First-principles data

tetragonal Zr2N in No. 136 | r2SCAN | lowest zone-center optical phonon frequency (negative if imaginary) 54.34 cm^-1 | direction-averaged CLTE at 300 K 5.682 ppm/°C | macroscopic Grüneisen parameter at 300 K 1.432 | isobaric heat capacity at 300 K 64.38 J/(mol K) | 298.15 K entropy 69.81 J/(mol K)
monoclinic Tl3InNp2Se6 in No. 12 | r²SCAN+rVV10 | convex hull distance ΔE_hull 41 meV per atom | cohesive energy 4.07 eV atom⁻¹ | total DOS at the Fermi energy 0.04 per eV per atom | Sommerfeld constant without mass enhancement 1.1 mJ/(mol K²) | calculated density 7.94 g/cm³ | DFT+SOC formation energy -1.025 eV atom⁻¹
trigonal V2Cr2GaSnC2 in No. 164, superlattice, 2/2 stacking | PBEsol+DMFT | Sommerfeld coefficient γ 22.128 mJ/(mol K²)
monoclinic Sr3Ag4In2 in No. 12 | r2SCAN | convex hull distance ΔE_hull 48 meV per atom | cohesive energy 2.76 eV atom⁻¹ | total DOS at the Fermi energy 0.61 per eV per atom | Sommerfeld constant without mass enhancement 12.96 mJ/(mol K²) | calculated density 6.18 g/cm³
YIn2 in Cmmm | r2SCAN | convex hull distance ΔE_hull 17 meV per atom | cohesive energy 3.55 eV atom⁻¹ | total DOS at the Fermi energy 0.44 per eV per atom | Sommerfeld constant without mass enhancement 3.15 mJ/(mol K²) | calculated density 6.95 g/cm³
tetragonal Zr2Pd2InBi in No. 122 | r2SCAN | Cv (T = 50 K) 51.0 J/(mol K) | Cv (T = 100 K) 106.2 J/(mol K) | Cv (T = 200 K) 136.8 J/(mol K) | Cv (T = 298 K) 143.4 J/(mol K) | Cv (T = 600 K) 148.2 J/(mol K) | Cv (T = 1000 K) 148.8 J/(mol K)
tetragonal Hf2Ni2Cu2InAl in No. 115 | r2SCAN | convex hull distance ΔE_hull 17 meV per atom | cohesive energy 4.90 eV atom⁻¹ | total DOS at the Fermi energy 0.39 per eV per atom | Sommerfeld constant without mass enhancement 7.44 mJ/(mol K²) | calculated density 10.4 g/cm³ | DFT+SOC formation energy -0.427 eV atom⁻¹
tetragonal Nb2Mn2Ru2AlGa in No. 115 | PBEsol+DMFT | Sommerfeld coefficient γ 47.640 mJ/(mol K²)